[HISS+SOC] ordered CuIn0.5Al0.5Te2 (100) in I-4, tetragonal, 9.1 Å thick film: E_vac − E_CBM = 3.54 eV
[PBEsol+DMFT] Nb2SrKO6 in Cmmm, orthorhombic: largest long-lived d-shell local moment in the paramagnetic state = 0.126 Bohr magnetons, largest instantaneous d-shell moment m_inst = 1.420 Bohr magnetons
[r2SCAN+rVV10] InCrSe3 in Pnma: In 5s PDOS per atom integrated over occupied states = 1.0, occupied In 5s band centre relative to the VBM = -6.09 eV, In 5p PDOS per atom integrated over occupied states = 1.6, Cr 3d PDOS per atom integrated over occupied states = 4.7, occupied Cr 3d band centre relative to the VBM = -1.91 eV, Se 4p PDOS per atom integrated over occupied states = 4.5
[PET-OMAD-S (machine-learned potential)] Sc3Pd2In4 in P-6: bulk modulus B = 86 GPa
[r²SCAN] KAmN4H8 in C2/c, monoclinic: effective density of states in the valence band at 300 K = 3e+20 cm^-3, E(VB) − E(VB−1) in the spin channel of the valence-band maximum = 0.07 eV, absolute energy difference between the majority- and minority-spin VBMs = 1.75 eV
[HSE06 + SOC] wurtzite InSb in P63mc, electrons: peak thermoelectric power factor per relaxation time at 300 K = 1.1 ×10¹⁰ W/(m K² s), peak thermoelectric power factor per relaxation time at 600 K = 4.5 ×10¹⁰ W/(m K² s), peak thermoelectric power factor per relaxation time at 900 K = 11 ×10¹⁰ W/(m K² s)
[r²SCAN] Mg2La6CO in Fm-3m, cubic: unscreened plasma energy of the conduction electrons = 3.78 eV, ħω of the lowest plasmon = 5.30 eV, plasmonic figure of merit −ε′/ε″ at 633 nm = 0.32, solar absorptance at zero transmittance = 44 %, luminous transmittance T_lum for a 10 nm thin film = 31 %, ⟨ε_2^inter⟩ (800–2500 nm) = 19
[r2SCAN + SOC] GaKH2 in Cmcm, orthorhombic, electrons: Seebeck coefficient S at T = 900 K and doping concentration 1e+18 cm⁻³ = -506 μV K⁻¹, Seebeck coefficient S at T = 900 K and doping concentration 1e+19 cm⁻³ = -312 μV K⁻¹, Seebeck coefficient S at T = 900 K and doping concentration 1e+20 cm⁻³ = -148 μV K⁻¹
[HISS] Al2Ba3Ge2 in Immm, orthorhombic: bulk modulus B = 37 GPa
[PBEsol] ordered Cs0.5K0.5CaBi in P4mm, tetragonal: G_VRH = 8.36 GPa, Young's modulus (Voigt–Reuss–Hill average) = 21.63 GPa, C11 = 35.26 GPa, C12 = 5.22 GPa, C13 = 12.32 GPa
[r2SCAN+rVV10] Rb2SiSe2S in C2/m: n-type DOS effective mass = 1.1 m_e, N_C (300 K) = 2.8e+19 cm^-3, energy separation between the two lowest conduction bands = 0.67 eV, hole effective mass m_h* = 3.3 m_e, m_dh* = 5.0 m_e, effective density of states in the valence band at 300 K = 2.8e+20 cm^-3
[r2SCAN+U] V8In7CoO28 in P1, triclinic (remark: the magnetic order is undecided): net spin moment = 0.00 μB per atom